We ran r²SCAN+U on the rubidium chromium fluoride Rb$_3$CrF$_6$ (Fm$\bar{3}$m) and found that its mean local plus induced spin moment per Cr atom is 3 μB.
We ran r²SCAN on the zirconium titanium silicide Zr$_2$TiSi$_2$ (P4/mbm) and found that its mean local plus induced spin moment per Ti atom is 1.28 μB.
When the copper chromium hafnium sulfide CuCrHfS$_4$ (Cm) is calculated with r²SCAN, the mean local plus induced spin moment per Cr atom is 3 μB.
When FrFePO$_4$·6H$_2$O (Imm2) is calculated with r²SCAN+U, the mean local plus induced spin moment per Fe atom is 4 μB.
When Li3Mg2OsO6 (C2/m) is calculated with r²SCAN, the mean local plus induced spin moment per Os atom is 3 μB.
When the rhodium nickel germanide Rh$_2$NiGe (Fmmm) is calculated with r²SCAN, the mean local plus induced spin moment per Ni atom is 0.70 μB.
We ran r²SCAN+U on BaVMo2O8 (P-3m1) and found that its mean local plus induced spin moment per V atom is 3 μB.
We ran r²SCAN on the lutetium copper oxide Lu$_2$CuO$_4$ (I4/mmm) and found that its mean local plus induced spin moment per Cu atom is 0.58 μB.
When intermetallic VCo$_5$ (Cmmm) is calculated with r²SCAN, the mean local plus induced spin moment per V atom is 1.36 μB.
When CrAl5 (R-3c) is calculated with r²SCAN, the mean local plus induced spin moment per Cr atom is 1.42 μB.
When C28H20CoN8O12 (C2) is calculated with r²SCAN+rVV10, the mean local plus induced spin moment per Co atom is 3 μB.
We ran r²SCAN+U on Dy$_2$Co(SO$_4$)$_2$(TeO$_3$)$_2$ (P$\bar{1}$) and found that its mean local plus induced spin moment per Co atom is 3 μB.
When Ra2SrRuO6 (Fm-3m) is calculated with r²SCAN (remark: With all its spins parallel, the crystal lies 11 meV per spin above this order in r2SCAN, which is far more than in the model. So its spins don't follow the model, and none of these values can be relied on), the mean local plus induced spin moment per Ru atom is 1.92 μB.
When the yttrium titanium telluride Y$_2$TiTe$_4$ (C2/m) is calculated with r²SCAN, the mean local plus induced spin moment per Ti atom is 1.79 μB.